First-principles data

We ran PBEsol on the (110) surface of AgBO2 (I-42d) (4.9 Å film) and found that its E_surf is 0.4 J/m2.

When tetragonal PbTe3(100) surface (P4/nmm, No. 129) (t_film = 6.7 Å) is calculated with HSE06 (remark: doubtful: it includes the strain energy of another functional's geometry), the E_surf is 0.2 J/m2.

When a (010)-oriented surface of monoclinic FeNbO4 (iron(III) niobate) (Cc, No. 9) is calculated with r²SCAN, the E_surf is 0.6 J/m2.

When the (101) surface of CoNi2Pt (P4/mmm) is calculated with r²SCAN, the E_surf is 2.3 J/m2.

When orthorhombic Li4TaSb11O32(311) surface (Fmmm, No. 69) is calculated with r²SCAN (remark: may be polar), the E_surf is 1.2 J/m2.

We ran r2SCAN+rVV10 on tetragonal Nb2Fe2SnTe(100) surface (P-4m2, No. 115) (non-spin-polarized) (remark: may be polar) and found that its E_surf is 2.4 J/m2.

When the (10-11) surface of Pt3Zn2 (R-3m) (7.3 Å film) is calculated with HSE06 (remark: doubtful: it includes the strain energy of another functional's geometry), the E_surf is 1.7 J/m2.

We ran r2SCAN+rVV10 on tetragonal In4PbBi3(101) surface (I4/mcm, No. 140) and found that its E_surf is 0.5 J/m2.

When monoclinic W4Ni2Rh3Ir7(001) surface (Pm, No. 6) (non-spin-polarized) is calculated with r²SCAN, the E_surf is 2.7 J/m2.

When orthorhombic Cu2SiSe2S(310) surface (Cmc2_1, No. 36) is calculated with r²SCAN, the E_surf is 0.3 J/m2.

We ran PET-OMAD-S (machine-learned potential) on the (11-20) surface of BaMg2Au (R3m) (7.2 Å film) and found that its E_surf is 0.5 J/m2.

We ran r²SCAN on monoclinic Nd4TaN5(31-2) surface (C2/m, No. 12) and found that its E_surf is 0.8 J/m2.

When orthorhombic ordered Ni2Ge0.5Si0.5(001) surface (Pnma, No. 62) (non-spin-polarized) is calculated with r²SCAN, the E_surf is 1.8 J/m2.

When monoclinic ordered Ba1.5Sr0.5Ge(100) surface (P2_1/m, No. 11) is calculated with PBEsol, the E_surf is 0.5 J/m2.

When the (11-20) surface of K6CoSe4 (P63mc) (ending in K over KSe) is calculated with r2SCAN+rVV10, the E_surf is 0.4 J/m2.

We ran r²SCAN on the (111) surface of TaSbO5 (Cc) (remark: may be polar) and found that its E_surf is 1.3 J/m2.

When monoclinic Au4Ag(110) surface (C2/m, No. 12) (t_film = 3.4 Å) is calculated with r2SCAN+SOC (remark: doubtful: it includes the strain energy of another functional's geometry), the E_surf is 1.2 J/m2.

We ran r²SCAN on rhombohedral Tm3AlO6(21-34) surface (R-3, No. 148) and found that its E_surf is 1.5 J/m2.

When triclinic C24H28B2CaN16O2(1-11) surface (P-1, No. 2) (terminated by H (out of CH2) over CN (out of C2H2N), H, C2H2N, CH2 (out of C2H2N), H, C2N, H, CH (out of CH2) and HO) is calculated with r2SCAN+rVV10, the E_surf is 0.3 J/m2.

When orthorhombic lanthanum ferrite(121) surface (Pnma, No. 62) is calculated with r2SCAN+U (remark: perhaps lowered by a distortion), the E_surf is 1.1 J/m2.

When monoclinic Sc4SiTe3(10-1) surface (P2/c, No. 13) (terminated by Sc over Sc2SiTe3) is calculated with r²SCAN, the E_surf is 0.5 J/m2.

When a (010)-oriented surface of orthorhombic CsI2Br (cesium bromodiiodide) (Pnma, No. 62) (t_film = 13.1 Å) is calculated with r2SCAN+D4, the E_surf is 0.1 J/m2.

We ran PBEsol on rhombohedral ordered In0.5Al0.5Te(11-20) surface (R3m, No. 160) (t_film = 10.1 Å) and found that its E_surf is 0.3 J/m2.

When a (10-1)-oriented surface of monoclinic Sr3WO6 (tristrontium tungstate) (Cc, No. 9) is calculated with r²SCAN, the E_surf is 1.0 J/m2.

When orthorhombic La3CS2(111) surface (Fddd, No. 70) (terminated by LaS over S) is calculated with r²SCAN, the E_surf is 1.2 J/m2.

We ran PBEsol on monoclinic Cu7Al2O10(100) surface (C2/m, No. 12) and found that its E_surf is 0.6 J/m2.

When tetragonal CsBa2GeO4F(100) surface (I4/mcm, No. 140) is calculated with r²SCAN, the E_surf is 0.6 J/m2.

When monoclinic Li2SnS3(13-3) surface (C2/c, No. 15) (terminated by Li2SnS3 over Li2SnS3) is calculated with r²SCAN, the E_surf is 0.3 J/m2.

When the (110) surface of LiFe2F6 (P42nm) (ending in 3 F over Li2Fe4F6) is calculated with r2SCAN+U, the E_surf is 0.8 J/m2.

When triclinic Tl3GeTe3(100) surface (P-1, No. 2) is calculated with r2SCAN+rVV10, the E_surf is 0.3 J/m2.

We ran r2SCAN+D3(BJ)-ATM on monoclinic YSeO3F(010) surface (P2_1/m, No. 11) (t_film = 3.5 Å) and found that its E_surf is 0.7 J/m2.

We ran r²SCAN on α-silver(II) fluoride(001) surface and found that its E_surf is 0.2 J/m2.